| Compound | Space group | Method | Result |
|---|---|---|---|
| tetragonal Ca2Sc2Bi2P | I4/mmm | r2SCAN+rVV10 | EFG Vzz (P) 3.21 ×10²¹ V/m²; EFG asymmetry (P) 0.00 |
| tetragonal ThFe4Al8 | I4/mmm | r²SCAN | EFG Vzz (Th) 24.2 ×10²¹ V/m²; EFG asymmetry (Th) 0.00; Th quadrupolar coupling constant CQ (absolute value) 1820 MHz; highest-frequency Th NQR line 546 MHz; EFG Vzz (Fe) -2.27 ×10²¹ V/m²; EFG asymmetry (Fe) 0.32 |
| orthorhombic ScMgZnAl | Pmmm | r²SCAN | EFG Vzz (Al) 1.63 ×10²¹ V/m²; EFG asymmetry (Al) 0.73; Al quadrupolar coupling constant CQ (absolute value) 5.79 MHz; highest-frequency Al NQR line 1.60 MHz |
| tetragonal Mn2Ni9Ga | P4/mmm | r²SCAN | EFG Vzz (Mn) 0.03 ×10²¹ V/m²; EFG Vzz (Ga) 0.01 ×10²¹ V/m² |
| AuSbTe2 | R-3m | r2SCAN+rVV10 | EFG Vzz (Sb) -1.81 ×10²¹ V/m²; EFG asymmetry (Sb) 0.00; Sb quadrupolar coupling constant CQ (absolute value) 23.7 MHz; highest-frequency Sb NQR line 7.12 MHz; EFG Vzz (Te) 1.84 ×10²¹ V/m²; EFG asymmetry (Te) 0.00 |
| monoclinic Zr8C2N3 | C2/m | r²SCAN | EFG Vzz (C) 0.38 ×10²¹ V/m²; EFG asymmetry (C) 0.19 |
| Mg3Zn9Al2 | Immm | r²SCAN | EFG Vzz (Al) 1.17 ×10²¹ V/m²; EFG asymmetry (Al) 0.64; Al quadrupolar coupling constant CQ (absolute value) 4.16 MHz; highest-frequency Al NQR line 1.17 MHz |
| ScVCo | Imma | r²SCAN | EFG Vzz (Sc) 2.29 ×10²¹ V/m²; EFG asymmetry (Sc) 0.93; Sc quadrupolar coupling constant CQ (absolute value) 12.2 MHz; highest-frequency Sc NQR line 2.37 MHz; EFG Vzz (V) 3.09 ×10²¹ V/m²; EFG asymmetry (V) 0.30 |
| monoclinic C8H10N4NiO6 | P2_1/c | r2SCAN+rVV10 | EFG Vzz (Ni) -5.97 ×10²¹ V/m²; EFG asymmetry (Ni) 0.30; Ni quadrupolar coupling constant CQ (absolute value) 23.4 MHz; highest-frequency Ni NQR line 11.9 MHz |
| rhombohedral Ti2Se2S | R-3m | r2SCAN+rVV10 | EFG Vzz (Ti) -1.18 ×10²¹ V/m²; EFG asymmetry (Ti) 0.00; Ti quadrupolar coupling constant CQ (absolute value) 7.04 MHz; highest-frequency Ti NQR line 1.51 MHz; EFG Vzz (Se) -3.05 ×10²¹ V/m²; EFG asymmetry (Se) 0.00 |
| tetragonal Ag2CuSiTe4 | I-4 | r2SCAN+rVV10 | EFG Vzz (Te) 38.4 ×10²¹ V/m²; EFG asymmetry (Te) 0.07 |
| TmBi2O4Br | P4/mmm | r²SCAN | EFG Vzz (Bi) -24.8 ×10²¹ V/m²; EFG asymmetry (Bi) 0.00; Bi quadrupolar coupling constant CQ (absolute value) 253 MHz; highest-frequency Bi NQR line 42.1 MHz; EFG Vzz (O) 6.11 ×10²¹ V/m²; EFG asymmetry (O) 0.92 |
| rhombohedral Cr2W3O12 | R-3 | r2SCAN+U | EFG Vzz (W) 6.98 ×10²¹ V/m²; EFG asymmetry (W) 0.79 |
| triclinic Mg(H2PO4)2·4H2O | P-1 | r2SCAN+rVV10 | EFG Vzz (Mg) 0.53 ×10²¹ V/m²; EFG asymmetry (Mg) 0.24; Mg quadrupolar coupling constant CQ (absolute value) 2.55 MHz; highest-frequency Mg NQR line 0.755 MHz |
| tetragonal ScPd9Sb2 | P4/mmm | r²SCAN | EFG Vzz (Sc) 0.76 ×10²¹ V/m²; EFG asymmetry (Sc) 0.00; Sc quadrupolar coupling constant CQ (absolute value) 4.06 MHz; highest-frequency Sc NQR line 0.870 MHz; EFG Vzz (Sb) 2.79 ×10²¹ V/m²; EFG asymmetry (Sb) 0.00 |
| Gd3CuGeS7 | P63 | r²SCAN | EFG Vzz (Gd) -10.6 ×10²¹ V/m²; EFG asymmetry (Gd) 0.86; Gd quadrupolar coupling constant CQ (absolute value) 325 MHz; highest-frequency Gd NQR line 181 MHz; EFG Vzz (Cu) 8.74 ×10²¹ V/m²; EFG asymmetry (Cu) 0.00 |
| RbTlO | C2/m | r2SCAN+rVV10 | EFG Vzz (Rb) 2.86 ×10²¹ V/m²; EFG asymmetry (Rb) 0.83; Rb quadrupolar coupling constant CQ (absolute value) 9.23 MHz; highest-frequency Rb NQR line 5.12 MHz; EFG Vzz (Tl) -33.0 ×10²¹ V/m²; EFG asymmetry (Tl) 0.27 |
| tetragonal Cs2AuHCl6 | I4/mmm | r2SCAN+rVV10 | EFG Vzz (Cs) 0.61 ×10²¹ V/m²; EFG asymmetry (Cs) 0.00; Cs quadrupolar coupling constant CQ (absolute value) 0.051 MHz; highest-frequency Cs NQR line 0.011 MHz; EFG Vzz (H) 0.45 ×10²¹ V/m²; EFG asymmetry (H) 0.00 |
| rhombohedral Sc4CoNi2Pt | R-3m | r²SCAN | EFG Vzz (Co) 0.83 ×10²¹ V/m²; EFG asymmetry (Co) 0.00; Co quadrupolar coupling constant CQ (absolute value) 8.43 MHz; highest-frequency Co NQR line 1.81 MHz; EFG Vzz (Ni) -0.02 ×10²¹ V/m² |
| orthorhombic Cs2SbH | Pnma | r2SCAN+rVV10 | EFG Vzz (Cs) -0.77 ×10²¹ V/m²; EFG asymmetry (Cs) 0.75; Cs quadrupolar coupling constant CQ (absolute value) 0.064 MHz; highest-frequency Cs NQR line 0.013 MHz; EFG Vzz (Sb) 47.7 ×10²¹ V/m²; EFG asymmetry (Sb) 0.02 |
| monoclinic FeNiSb4 | P2/m | r²SCAN | EFG Vzz (Fe) -7.74 ×10²¹ V/m²; EFG asymmetry (Fe) 0.74; EFG Vzz (Ni) -2.15 ×10²¹ V/m²; EFG asymmetry (Ni) 0.42; Ni quadrupolar coupling constant CQ (absolute value) 8.41 MHz; highest-frequency Ni NQR line 4.32 MHz |
| hexagonal Nb6FeSn2 | P-62m | r²SCAN | EFG Vzz (Fe) 3.34 ×10²¹ V/m²; EFG asymmetry (Fe) 0.00; EFG Vzz (Sn) 11.0 ×10²¹ V/m²; EFG asymmetry (Sn) 0.00 |
| trigonal Sc3AuZn2 | P-3m1 | r²SCAN | EFG Vzz (Zn) 0.04 ×10²¹ V/m² |
| orthorhombic Ba2NbO4 | Pnma | r²SCAN | EFG Vzz (Nb) -15.5 ×10²¹ V/m²; EFG asymmetry (Nb) 0.52; Nb quadrupolar coupling constant CQ (absolute value) 120 MHz; highest-frequency Nb NQR line 19.5 MHz |